Q: What does PET-OMat-S (machine-learned potential) give for Al3Ga3In2As8 (P3m1, trigonal)?
A: The bulk modulus B0 is 59 GPa.

Q: What does PBEsol give for ordered Hg0.5Zn0.5Se (P3m1, trigonal)?
A: The Voigt–Reuss–Hill shear modulus is 18.55 GPa, the modulus of elasticity (Hill average) is 50.10 GPa, the second-order elastic constant C11 is 77.06 GPa, the second-order elastic constant C12 is 43.46 GPa, the second-order elastic constant C13 is 39.67 GPa and the second-order elastic constant C33 is 106.2 GPa.

Q: What does r2SCAN+rVV10 give for AuRbS (Cmcm, orthorhombic)?
A: The Rb 4p orbital occupancy per atom is 6.0, the normalized first moment of the occupied Rb 4p projected density of states about the VBM is -11.03 eV, the Au 5d orbital occupancy per atom is 9.6, the normalized first moment of the occupied Au 5d projected density of states about the VBM is -3.47 eV, the S 3p orbital occupancy per atom is 5.0 and the normalized first moment of the occupied S 3p projected density of states about the VBM is -2.64 eV.

Q: What does HSE06 give for BiMgSr2Sb (Cmc2_1, orthorhombic)?
A: The theoretical Eg (direct) is 1.36 eV, the theoretical band-gap energy (incl. SOC) is 0.79 eV and the theoretical minimum vertical band gap in the presence of SOC is 0.99 eV.